Computed values

According to PBE+D3, Sc5Pb3 [P63/mcm, no. 193] has a unit cell volume (16 atoms) of 376.6 Å³ and a volume per atom of 23.54 Å³.
At the rSCAN level, LiTiRhSi [F-43m, no. 216] shows a volume of the unit cell of 209.0 Å³ and a number of formula units Z of 4.
At the r²SCAN level, rhombohedral LaCuO3 shows a unit cell volume (hexagonal axes, 30 atoms) of 345.6 Å³.
At the r2SCAN+U+rVV10 level, Fe3TaO7 [R-3m, no. 166] shows a volume of the conventional unit cell (hexagonal axes) of 893.0 Å³ and a number of formula units Z of 6.
At the GGA-PBE level, Si7C [P-43m, no. 215] shows a unit-cell volume of 140.1 Å³ and a number of formula units Z of 1.
According to GFN1-xTB (tight binding), Ga2PAs [Cmm2] has a unit-cell volume of 741.8 Å³ and a number of formula units Z of 8.
According to GGA-PBEsol, SnGe3Si2N8 [Pm] has a volume of the unit cell of 173.3 Å³ and a number of formula units Z of 1.
At the vdW-DF-C09 level, Al5NAs2PSb [Cm] shows a volume of the conventional unit cell of 413.2 Å³ and a number of formula units Z of 2.
According to r²SCAN, Li7Ni3 [C2/m, no. 12] has a cell volume of 257.1 Å³, a number of atoms in the cell of 20 and a volume per atom of 12.86 Å³.
According to r2SCAN+rVV10, Sc2RuGeSi [C2/m] has a cell volume V (20 atoms) of 346.6 Å³.
At the r²SCAN level, HfMnCo4 [F-43m, no. 216] shows a cell volume V (24 atoms) of 307.9 Å³.
According to r²SCAN, PrAgGa2 [R-3m, no. 166] has a conventional cell volume (hexagonal axes, 36 atoms) of 735.8 Å³ and a volume per atom of 20.44 Å³.
According to PBE+D3(BJ), TaWSe2Te2 [P-6m2, no. 187] has a conventional cell volume (6 atoms) of 134.8 Å³.
According to BLYP, K4Si23 [Pm-3n] has a cell volume V (54 atoms) of 1162 Å³.
At the GGA-PBEsol level, Ta2Co12P7 [P-6, no. 174] shows a conventional cell volume (Z = 1) of 229.3 Å³.
According to r²SCAN, CsCaDySe3 [P21/c, no. 14] has a unit cell volume of 733.4 Å³ and a number of formula units Z of 4.
At the r²SCAN level, Li2ZrTeO6 [R3, no. 146] shows a volume of the unit cell (hexagonal axes, 30 atoms) of 321.6 Å³.
According to r2SCAN+rVV10, Y3RuSb6 [P1] has a conventional cell volume (80 atoms) of 2194 Å³ and a volume per atom of 27.42 Å³.
According to RPBE, PbTaSe2 [P-6m2, no. 187] has a volume of the unit cell of 103.0 Å³ and a number of atoms in the cell of 4.
At the HSE level, Ti2PdSi2 [Immm, no. 71] shows a unit cell volume of 147.9 Å³ and a number of atoms in the cell of 10.
At the MACE-MPA-0 (machine-learned potential) level, Hf2MoVO8 [Cmm2, no. 35] shows a unit cell volume (24 atoms) of 291.1 Å³.
According to LDA, Mg2ScGe [P4/mmm] has a unit cell volume (4 atoms) of 74.52 Å³.
According to r²SCAN, WReAl [I4mm, no. 107] has a unit-cell volume of 89.16 Å³, a number of atoms in the cell of 6 and a volume per atom of 14.86 Å³.
At the GGA-PBEsol level, CaPbTi2O6 [Amm2, no. 38] shows a cell volume V of 238.3 Å³ and a number of formula units Z of 2.